* MoTe2/PtSSe heterobilayer: r2SCAN+rVV10 with HSE06 band edges CBO (MoTe2 − PtSSe) 0.117 eV
* ScS in P63/mmc: r2SCAN occupation n_3d per Sc atom 2.0, DOS-weighted average of E − EF over occupied Sc 3d states -3.55 eV, occupation n_3p per S atom 4.8, DOS-weighted average of E − EF over occupied S 3p states -5.56 eV
* Rb2Zn3S4 in Ibam: r2SCAN average on-site harmonic force constant for rubidium 26 N/m, average on-site harmonic force constant for zinc 104 N/m, average on-site harmonic force constant for sulfur 111 N/m
* Ag2As3 in C2/m: HSE06 + spin-orbit coupling S (undoped, τ ∝ 1/DOS, 600 K) -573 uV/K, S (undoped, τ ∝ 1/DOS, 900 K) -395 uV/K
* Ti2Pt3 in Cmcm, (010) surface plane, 9.5 Å thick film: PBEsol near-Fermi-level density of states (DOS, window half-width ≈ 0.2 eV) 0.764 states/eV per atom
* HgMnO3 in P-1: r2SCAN+U VB1–VB2 splitting in the spin channel of the VBM 0.04 eV
* TmRh3C in Pm-3m: r2SCAN lightness (L*) 79, CIELAB a* -6, CIELAB b* 1, CIELAB chroma C* 6
* Hf2Ta3Nb2C7 in R-3m, Mn substituting for Nb, 25% Mn: r2SCAN+rVV10 near-Fermi-level density of states (DOS, window half-width ≈ 0.4 eV) 0.274 states/eV per atom, spin polarization P close to the Fermi level -1.96 %, total spin magnetic moment of the cell 2.507 Bohr magnetons, highest spin moment of any atom 2.622 Bohr magnetons
* C4H4TlI3N2 in P-1: r2SCAN+D3(BJ) distance from N to its farthest first-shell neighbor 1.333 angstrom
* MgGa4O7 in C2/c, point defect Mg_{i}, growth conditions most conducive to defect formation: r2SCAN with HSE06 band edges (remark: further charges may be stable) formation energy (EF = Eg/2) -1.00 eV
* La2Y4Ge3O2 in I4/mmm: r2SCAN ρ × λ (worst axis) 66.5 ×10⁻¹⁶ Ω m², spin polarisation of the current 24 %
* Pd3AuBi2Sb6 in R-3: r2SCAN DOS(EF) 0.33 per eV per atom
* HfTiC in Fmmm: PET-OMat-S (machine-learned potential) arithmetic mean of the Voigt and Reuss shear moduli 113.3 GPa, Young's modulus (Voigt–Reuss–Hill average) 281.3 GPa, Poisson's ratio (Voigt–Reuss–Hill average) 0.242, vL (polycrystal) 5.779 km/s, aggregate shear-wave velocity VS 3.373 km/s, θD from elastic constants 470.6 K
* a-La0.7Al0.3O1.5/4H-SiC heterojunction: dielectric-dependent PBE0 (remark: a learned potential made the glass) calculated Eg (insulator) 5.51 eV
* HfTiCu in P4/nmm: r2SCAN minimum Ti–Cu interatomic distance 2.65 angstrom, minimum Hf–Cu interatomic distance 2.87 angstrom
* TlErS2 in R-3m: r2SCAN+rVV10 C11 101 GPa, C12 27.8 GPa, C13 34.5 GPa, C33 97.0 GPa, C44 31.6 GPa, C14 12.2 GPa
* Pd3Se in Cmcm, (101) surface plane: r2SCAN E_surf 0.90 J/m²
* Sc2Hf3TaN6 in C2/m: r2SCAN average volume per atom 11.3 A^3/atom
* α-Cr2O3: HSE06 calculated VBM–CBM gap 4.55 eV [experiment: band gap 3.4 eV]
* CaGaAlS4 in Cmcm: r2SCAN effective mass of electrons along the crystallographic a axis 0.49 m0, conduction-band effective mass along c 0.49 m0, electron effective mass along b 0.57 m0
* chalcopyrite ZnGeAs2 in I-42d, on the r2SCAN structure: G0W0@r2SCAN, plus r2SCAN's shift by spin-orbit coupling calculated smallest direct gap 0.95 eV [experiment: band gap 1.15 eV (chalcopyrite, at Γ)]
* MgNi2Bi in P-3: r2SCAN+rVV10 (remark: the magnetic order is undecided) net spin moment 0.19 μ_B/atom
* Zr3AlN(021) on top of GeAsSe(001): r2SCAN+rVV10 (remark: this method failed a lab check: work of separation) ideal work of separation (W_sep) 2.45 J/m²
* AgAu5Zn6 in Immm: r2SCAN (remark: metallic, and in good metals electrons carry most of the heat) B/G ratio 5.69, longitudinal sound velocity 3.46 km/s, transverse elastic wave velocity vt 1.31 km/s, average speed of sound 1.48 km/s, Debye temperature (ΘD) 177 K, minimal lattice thermal conductivity (k_min) 0.54 W/m·K